Computed values

HSE06 predicts that Ca2PdAu3Al2 (P3m1, No. 156) has a calculated band gap of 0.00 eV.

r2SCAN+rVV10 gives P on S's site in AgCuInGaS4 (I-4) a room-temperature width of the acceptor's emission band of 0.18 eV.

r2SCAN gives Ca2ScO3 (Immm, No. 71) a magnetic moment of 0.00 μB/atom.

r2SCAN gives ScMgSn (P6_3/mmc, No. 194) an absorption of a small sphere in water (400 to 700 nm) of 14 μm²/μm³ and an absorption of a small sphere in water (700 to 1350 nm) of 6.0 μm²/μm³.

r2SCAN+rVV10 gives C3H3N7O3 (P-1, No. 2) an elastic constant (C24) of 2.8 GPa, an elastic constant (C25) of 2.2 GPa, an elastic constant (C26) of -2.2 GPa, an elastic constant (C34) of -5.9 GPa, an elastic constant (C35) of -1.5 GPa and an elastic constant (C36) of -0.9 GPa.

r2SCAN+rVV10 predicts that HfWN (P4/nmm, No. 129) has a formation energy of -1.27 eV/atom.

r2SCAN predicts that Mg5Ag6Sn (Cmmm, No. 65) has a mean Bader basin volume (Mg) of 6.3 Å³, a mean Bader basin volume (Ag) of 27.5 Å³ and a mean Bader basin volume (Sn) of 24.8 Å³.

r2SCAN+rVV10 predicts that Sr2TeS (P6_3/mmc, No. 194) has a bulk modulus of 44 GPa.